Calculated properties

Within AM05, Sc3Al2N5 in R-3m is found to have a volume of the unit cell (hexagonal axes) of 301.1 Å³, a number of atoms in the cell of 30 and a volume per atom of 10.04 Å³.
Within r2SCAN+rVV10, SnZrSe3Te in P3m1 is found to have a volume of the unit cell of 163.7 Å³ and a number of formula units Z of 1.
Within PBEsol, MgZnSSe in P63mc is found to have a volume of the unit cell of 180.2 Å³ and a number of formula units Z of 2.
Ba2Cl5 in Ibam was studied in SOGGA, where its volume of the unit cell equals 742.3 Å³ and its number of formula units Z equals 4.
Zr27PTe26 in P-6m2 was studied in r2SCAN, where its volume of the unit cell (54 atoms) equals 1300 Å³.
Within r2SCAN, Hf4Rh3Zn in I4/mmm is found to have a volume of the unit cell of 281.6 Å³ and a number of atoms in the cell of 16.
ScAg2O4 in I4_1/a was studied in r2SCAN, where its volume of the unit cell (Z = 4) equals 323.7 Å³.
Within PET-OMAD-S (machine-learned potential), GaAlPSb in P3m1 is found to have a volume of the unit cell of 97.56 Å³, a number of formula units Z of 1 and a volume per atom of 24.39 Å³.